Calculated properties

formula, space group, system, functional, remark, result
triclinic Y4Hf3O12, #2, "N substituting for O (N_O), 2i Wyckoff site with reduced coordinates (0.48, 0.12, 0.41)", r²SCAN with HSE06 band edges, -, transition level ε(3+/2+) measured from the VBM 0.96 eV; transition level ε(3+/2+) measured down from the CBM 5.16 eV; acceptor ionization energy (0/−) 2.21 eV; transition level ε(0/−) measured down from the CBM 3.90 eV
rhombohedral Sc3N, #167, -, MS1, -, N(E) within ~0.2 eV of E_F 1.209 states/eV per atom
trigonal BaSrZn2O2Se2, #156, -, DFT (r2SCAN), -, mean Bader effective charge Q_B of Ba 1.50 e; mean Bader effective charge Q_B of Sr 1.58 e; mean Bader effective charge Q_B of Zn 0.93 e; mean Bader effective charge Q_B of O -1.40 e; mean Bader effective charge Q_B of Se -1.08 e
trigonal NiCoPuO6, #163, -, r²SCAN+U, -, mean Bader effective charge Q_B of Ni 1.44 e; mean Bader effective charge Q_B of Co 1.50 e; mean Bader effective charge Q_B of Pu 2.73 e; mean Bader effective charge Q_B of O -0.95 e
hexagonal BaSnGe, #194, -, DFT (r2SCAN), -, lightness (L*) 74; a* value 1; CIE b* -3; C* 3
orthorhombic Dy3Tl5, #63, -, DFT (r2SCAN), -, modulus of rigidity 24.1 GPa; elastic modulus (E) 64.0 GPa; negative ratio of transverse to axial strain 0.33; mass density 11.9 g/cm³; bulk modulus B 62.2 GPa; Ranganathan–Ostoja-Starzewski anisotropy index 0.31
triclinic La6CoCl10, #2, -, hybrid DFT (HSE06), -, magnitude of the largest Co magnetic moment within atomic spheres 1.39 μ_B; magnitude of the largest La magnetic moment within atomic spheres 0.12 μ_B
orthorhombic Rb3Li2F6, #69, -, DFT (r2SCAN), -, fluorine 2p density of states at the Fermi energy per eV per fluorine atom 0.66
monoclinic NiSi3P3, #4, -, DFT (r2SCAN), -, E_f -0.2 eV/atom
tetragonal Cs3Ge2I7, #139, -, r²SCAN+rVV10, -, germanium electric field gradient (V_zz) 0.22 ×10²¹ V/m²; η_Q(Ge) 0.00; absolute value of the nuclear quadrupole coupling constant of germanium 1.06 MHz; frequency of the uppermost Ge NQR line 0.177 MHz
orthorhombic YReFe11, #44, -, r²SCAN+DMFT at 600 K with a fixed double counting, -, magnetic-ion contribution to the states at the poorer edge of the DMFT gap (0 if there is no gap or a wide band sets it) 0.00 %; DMFT average long-lived local moment per Fe atom 1.24 μ_B
monoclinic Pd6BAs2, #14, -, DFT (r2SCAN), -, Pd–B nearest-neighbor distance 2.08 angstrom; Pd–As nearest-neighbor distance 2.53 angstrom
trigonal Li2BaMnV2O8, #147, -, r²SCAN+U, -, lithium electric field gradient (V_zz) 0.063 ×10²¹ V/m²; η_Q(Li) 0.00; absolute value of the nuclear quadrupole coupling constant of lithium 0.061 MHz; frequency of the uppermost Li NQR line 0.030 MHz; barium electric field gradient (V_zz) -8.21 ×10²¹ V/m²; η_Q(Ba) 0.00
tetragonal Zr2MnRh, #123, -, PBEsol+DMFT, -, maximum dynamically screened moment of a d shell in the paramagnetic state 0.183 μ_B; largest instantaneous d-electron local moment 1.812 μ_B; mass enhancement factor 1.155
monoclinic Fe2Pt6CuAg, #8, -, PET-OMat-S (machine-learned potential), without LO-TO splitting, highest-frequency Γ mode without LO–TO splitting 244 cm^-1
hexagonal K2MnH9, #189, -, DFT (r2SCAN), -, "m_h* (ab plane) 10 mₑ; m*_h,∥c 3.6 mₑ"
orthorhombic SnSi6C3Ge4, #44, -, PET-OMAD-S (machine-learned potential), -, wavenumber of the lowest-lying optical phonon at the Brillouin zone centre (negative if imaginary) 30.07 cm^-1
cubic Hf4N, #221, "(110) surface, terminated by a half layer of Hf over Hf2N", DFT (r2SCAN), -, surface energy per unit area 2.3 J/m2
monoclinic AgBi3O6, #10, -, DFT (r2SCAN), -, C11 108 GPa; C12 71.8 GPa; C13 59.2 GPa; C22 235 GPa; C23 50.8 GPa; C33 146 GPa
non-crystalline Ti-Nb-Bi-O (cation ratio Ti:Nb:Bi = 69:19:12), -, -, r²SCAN+rVV10, a learned potential made the glass, average BEC of Bi 4.75 e; average BEC of Nb 6.29 e; average BEC of O -2.66 e; average BEC of Ti 5.29 e
rhombohedral AlRhF6, #148, -, DFT (r2SCAN), without LO-TO splitting, highest-frequency Γ mode without LO–TO splitting 658 cm^-1
tetragonal antiperovskite Li2HOCl, -, "2D sheet, layer count 1", rVV10, -, cleavage energy E_cl 0.7 J/m2
Zr2MoSi2, P4/mbm, -, DFT (r2SCAN), -, average Bader volume per Zr atom 13.9 Å^3; average Bader volume per Mo atom 20.2 Å^3; average Bader volume per Si atom 18.7 Å^3
zinc-blende SiGe, #216, "P–Sb defect pair (P_Ge–Sb_Si), ordered alloy", hybrid DFT (HSE06), shallow levels aren't counted, minimum stable charge 0 e
Pu2CuSi2, C2/m, -, DFT (r2SCAN), -, total spin moment M_spin with spin–orbit coupling (SOC) 10.70 μB per formula unit
monoclinic La3Mg7Sn4, #12, -, DFT (r2SCAN), -, lanthanum 5d density of states at the Fermi energy per eV per lanthanum atom 0.81; lanthanum 4f density of states at the Fermi energy per eV per lanthanum atom 0.060; tin 5s density of states at the Fermi energy per eV per tin atom 0.014; tin 5p density of states at the Fermi energy per eV per tin atom 0.095
Hf2Zr2S5Se3, Pm, +1.5% shear strain between [100] and [010], DFT (LDA), -, electron effective mass 0.43 mₑ
tetragonal SiW, #129, -, PET-OMat-S (machine-learned potential), -, wavenumber of the lowest-lying optical phonon at the Brillouin zone centre (negative if imaginary) 165.1 cm^-1
monoclinic La3Ga2Al4, #12, -, DFT (r2SCAN), -, reflectance (λ = 450 nm) 49 %; reflectance (λ = 550 nm) 46 %; reflectance (λ = 633 nm) 47 %; reflectance (λ = 650 nm) 47 %
tetragonal YOBr, #129, -, HSE06+D3, -, electron effective mass 0.67 mₑ
monoclinic CuAu4Ge, #12, -, DFT (r2SCAN), -, absolute value of the nuclear quadrupole coupling constant of germanium 33.4 MHz; frequency of the uppermost Ge NQR line 5.50 MHz
B2 AuZn, Pm-3m, "(110) surface, ending in AuZn over AuZn", DFT (r2SCAN), -, outward relaxation of surface Au atoms relative to the slab center 0.00 angstrom; outward relaxation of surface Zn atoms relative to the slab center 0.04 angstrom